Calculated properties

r²SCAN+rVV10 predicts that BaSnS3 [#63] has a formation energy relative to the convex hull of 80 meV per atom, an E_coh per atom of 4.28 eV per atom, a ρ of 4.79 g/cm^3 and a formation energy E_f calculated with spin–orbit coupling (SOC) of -1.289 eV per atom. Measurements on BaSnS3 (monoclinic) find a density of 4.14 g/cm³ (experimental).
DFT-r2SCAN predicts that skutterudite ThOs4As12 has a formation energy relative to the convex hull of 0.0 meV per atom, an E_coh per atom of 4.73 eV per atom, a ρ of 10.02 g/cm^3 and a formation energy E_f calculated with spin–orbit coupling (SOC) of -0.431 eV per atom.
r²SCAN+rVV10 gives TlNbOCl4 [#5] a formation energy relative to the convex hull of 0.0 meV per atom, an E_coh per atom of 4.26 eV per atom, a ρ of 4.53 g/cm^3 and a formation energy E_f calculated with spin–orbit coupling (SOC) of -1.771 eV per atom.
DFT-r2SCAN gives KF [#225] a formation energy relative to the convex hull of 0.0 meV per atom, an E_coh per atom of 3.79 eV per atom and a ρ of 2.57 g/cm^3. As measured, it has a cohesive energy of 3.77 eV per atom and a density of 2.48 g/cm³ (NaCl type, 293 K).
DFT-r2SCAN predicts that LaCeH2Se2 [#187] has a formation energy relative to the convex hull of 1 meV per atom, an E_coh per atom of 4.65 eV per atom and a ρ of 6.25 g/cm^3.
DFT-r2SCAN predicts that Cu2ZrS3 [#12] has a formation energy relative to the convex hull of 0.0 meV per atom, an E_coh per atom of 4.76 eV per atom and a ρ of 4.62 g/cm^3.
r²SCAN+U predicts that Sc2AlMoO6 [R3] has a formation energy relative to the convex hull of 58 meV per atom and a ρ of 4.72 g/cm^3.
r²SCAN+rVV10 gives Tl2ReBr6 [#2] a formation energy relative to the convex hull of 26 meV per atom, an E_coh per atom of 3.10 eV per atom, a ρ of 6.56 g/cm^3 and a formation energy E_f calculated with spin–orbit coupling (SOC) of -0.648 eV per atom.
r²SCAN+rVV10 predicts that Fr2Ga2SeS3 [#1] has a formation energy relative to the convex hull of 1 meV per atom, a ρ of 4.92 g/cm^3 and a formation energy E_f calculated with spin–orbit coupling (SOC) of -1.203 eV per atom.
r²SCAN+rVV10 predicts that CaSnGeCl6 [#102] has a formation energy relative to the convex hull of 69 meV per atom, an E_coh per atom of 3.55 eV per atom, a ρ of 2.89 g/cm^3 and a formation energy E_f calculated with spin–orbit coupling (SOC) of -1.589 eV per atom.
r²SCAN+rVV10 gives C15H12O5 [P-1] a formation energy relative to the convex hull of 258 meV per atom, an E_coh per atom of 5.20 eV per atom and a ρ of 1.57 g/cm^3.
r²SCAN+U predicts that BaCo(SO4)2 [P-1] has a formation energy relative to the convex hull of 19 meV per atom and a ρ of 3.85 g/cm^3.
r²SCAN+U gives Rb3K3CoF8 [R-3m] a formation energy relative to the convex hull of 42 meV per atom and a ρ of 3.18 g/cm^3.
DFT-r2SCAN predicts that Fr3PdF7 [#127] has a formation energy relative to the convex hull of 0.0 meV per atom, a ρ of 6.38 g/cm^3 and a formation energy E_f calculated with spin–orbit coupling (SOC) of -2.407 eV per atom.
DFT-r2SCAN predicts that Ti2GeO6 [#72] has a formation energy relative to the convex hull of 119 meV per atom, an E_coh per atom of 6.07 eV per atom and a ρ of 2.83 g/cm^3.
r²SCAN+rVV10 predicts that rock-salt MnTe has a formation energy relative to the convex hull of 57 meV per atom, an E_coh per atom of 3.49 eV per atom, a ρ of 6.24 g/cm^3 and a formation energy E_f calculated with spin–orbit coupling (SOC) of -0.501 eV per atom. In experiments on MnTe (NiAs type, P63/mmc), the formation enthalpy is -111.3 kJ/mol, or -0.5768 eV/atom. In experiments on MnTe (P63/mmc), the cohesive energy is 585 kJ/mol (heats of formation). In experiments on MnTe (hexagonal, P63/mmc), the density is 6 g/cm³ (298 K).
DFT-r2SCAN predicts that NZP-type KHf2(PO4)3 has a formation energy relative to the convex hull of 0.0 meV per atom, an E_coh per atom of 6.21 eV per atom, a ρ of 4.30 g/cm^3 and a formation energy E_f calculated with spin–orbit coupling (SOC) of -2.999 eV per atom. In the lab, it shows a density of 4.4 g/cm³ (single crystal, directly measured density).
r²SCAN+rVV10 predicts that C6H11BrN2O [#2] has a formation energy relative to the convex hull of 113 meV per atom, an E_coh per atom of 4.40 eV per atom and a ρ of 1.73 g/cm^3.
r²SCAN+rVV10 predicts that La4O4ICl3 [#99] has a formation energy relative to the convex hull of 12 meV per atom, an E_coh per atom of 6.26 eV per atom, a ρ of 5.62 g/cm^3 and a formation energy E_f calculated with spin–orbit coupling (SOC) of -3.450 eV per atom.
DFT-r2SCAN gives Na6MgF8 [Fm-3m] a formation energy relative to the convex hull of 9 meV per atom, an E_coh per atom of 4.14 eV per atom and a ρ of 2.73 g/cm^3.
r²SCAN+rVV10 gives PdUCl6 [#12] a formation energy relative to the convex hull of 49 meV per atom, an E_coh per atom of 3.89 eV per atom, a ρ of 4.45 g/cm^3 and a formation energy E_f calculated with spin–orbit coupling (SOC) of -1.609 eV per atom.
DFT-r2SCAN predicts that Rb4CuSi2O7 [#2] has a formation energy relative to the convex hull of 1 meV per atom, an E_coh per atom of 4.83 eV per atom and a ρ of 3.68 g/cm^3.
r²SCAN+rVV10 gives C22H10Cl4N2 [#2] a formation energy relative to the convex hull of 347 meV per atom, an E_coh per atom of 5.41 eV per atom and a ρ of 1.62 g/cm^3.
DFT-r2SCAN gives CaCuScSe3 [#11] a formation energy relative to the convex hull of 0.0 meV per atom, an E_coh per atom of 4.57 eV per atom and a ρ of 4.83 g/cm^3.
r²SCAN+U+rVV10 predicts that CuFeBr3Cl [P1] has a formation energy relative to the convex hull of 82 meV per atom and a ρ of 4.08 g/cm^3.
r²SCAN+U predicts that CsPuTaO6 [#74] has a formation energy relative to the convex hull of 74 meV per atom and a ρ of 7.04 g/cm^3.
DFT-r2SCAN gives CaScIO6 [#163] a formation energy relative to the convex hull of 0.0 meV per atom, an E_coh per atom of 4.79 eV per atom, a ρ of 4.27 g/cm^3 and a formation energy E_f calculated with spin–orbit coupling (SOC) of -2.071 eV per atom.
r²SCAN+U gives Rb2NaFeF6 [#225] a formation energy relative to the convex hull of 0.0 meV per atom and a ρ of 4.01 g/cm^3.
DFT-r2SCAN gives SrEuF4 [#123] a formation energy relative to the convex hull of 1 meV per atom, an E_coh per atom of 5.41 eV per atom and a ρ of 5.37 g/cm^3.
r²SCAN+U gives MgV2O4 [#57] a formation energy relative to the convex hull of 62 meV per atom and a ρ of 4.67 g/cm^3. In experiments on MgV2O4 (magnesiocoulsonite, Fd-3m), the density is 4.31 g/cm³.
r²SCAN+U+rVV10 predicts that Ti3SeCl7 [#143] has a formation energy relative to the convex hull of 10 meV per atom and a ρ of 3.00 g/cm^3.
DFT-r2SCAN gives Sr3N2 [#167] a formation energy relative to the convex hull of 37 meV per atom, an E_coh per atom of 3.64 eV per atom and a ρ of 4.29 g/cm^3.